{"compound": "Bi2NiFeO6 (bismuth nickel iron oxide)", "space_group": "R3", "method": "r2SCAN+U", "unit cell volume (hexagonal axes, Z = 6) [Å³]": 741.6}
{"compound": "o-CsCu5S3", "method": "r2SCAN", "volume of the unit cell [Å³]": 337.0, "number of atoms in the cell": 18}